Zr3Te [P4/mmm, No. 123] by r2SCAN => distance to the convex hull 100 meV atom⁻¹, cohesive energy per atom 5.31 eV per atom, DOS(EF) 0.72 per eV per atom, band value of the electronic specific heat coefficient 6.76 mJ/(mol K²), D_calc 7.39 g/cm³, formation enthalpy with spin-orbit coupling -0.472 eV per atom